Computed values

BaSrPtAl (R3m)
functional: r2SCAN+rVV10
total spin moment: 0.66 μB/formula unit

Ca<sub>2</sub>LaInTe<sub>4</sub> (Cmmm)
functional: r²SCAN
total spin moment: 0.00 μB per formula unit

Ga3RhO6 (R3)
functional: r2SCAN+rVV10
net moment: 0.00 μB/formula unit

Ra<sub>19</sub>In<sub>9</sub>N<sub>9</sub> (C2/m)
functional: r2SCAN+rVV10
total magnetic moment: 0.00 μB per formula unit

K<sub>2</sub>BaRuO<sub>4</sub> (I-4m2)
functional: r²SCAN
magnetic moment per formula unit: 2.0 μB

Ca<sub>2</sub>Ir<sub>2</sub>O<sub>7</sub> (Fd-3m)
functional: r²SCAN
total magnetic moment: 0.91 μB/formula unit

beta-VO(SO4) (Pnma)
functional: r2SCAN+U
net magnetic moment per formula unit: 0.00 μB

YAlTe<sub>3</sub> (Cmc2<sub>1</sub>)
functional: r2SCAN+rVV10
total spin moment: 0.00 μB/formula unit

zinc-blende CdS (F-43m)
functional: r²SCAN
net magnetic moment per formula unit: 0.00 μB

Fe<sub>47</sub>NiGe<sub>16</sub> (I4/mmm)
functional: r²SCAN
net moment: 122.96 μB per formula unit

V3Fe4Ga (R-3m)
functional: OFR2
magnetic moment per formula unit: 0.00 μB

Ga<sub>3</sub>SiCN<sub>3</sub> (Pm)
functional: r2SCANh
net magnetic moment per formula unit: 0.00 μB

TlTb4Se3 (I4/mmm)
functional: r2SCAN+rVV10
remark: 4f moments left out
net moment per formula unit: 0.00 μB

RbCl<sub>3</sub> (P4/mmm)
functional: r2SCAN+rVV10
total spin moment per formula unit: 0.00 μB

FePt<sub>8</sub> (P-1)
functional: r²SCAN
net magnetic moment: 5.77 μB/formula unit

V<sub>4</sub>Nb<sub>2</sub>MoWS<sub>16</sub> (Amm2)
functional: HSE
remark: another spin order may be lower
magnetic moment: 4.05 μB per formula unit